Task: estimate the DFT (r2SCAN) result for tetragonal CsFe2As2 [I4/mmm].
Answer: mean Bader basin volume (Cs) 34.9 Å³, mean Bader basin volume (Fe) 13.6 Å³ and mean Bader basin volume (As) 29.8 Å³

Task: estimate the DFT (r2SCAN) result for tetragonal IrPdP [P4/nmm].
Answer: nearest neighbours (Pd–P) 2.24 Å and nearest neighbours (Ir–P) 2.36 Å

Task: estimate the DFT (r2SCAN) result for La3Cu2Ge4 [C2/m].
Answer: bulk modulus 84 GPa

Q: What does r2SCAN+rVV10 give for monoclinic InAsSe3 [C2/m]?
A: The elastic constant (C44) is 5.5 GPa, the elastic constant (C55) is 9.5 GPa, the elastic constant (C66) is 9.2 GPa, the elastic constant (C15) is 0.7 GPa, the elastic constant (C25) is 4.9 GPa and the elastic constant (C35) is 4.7 GPa.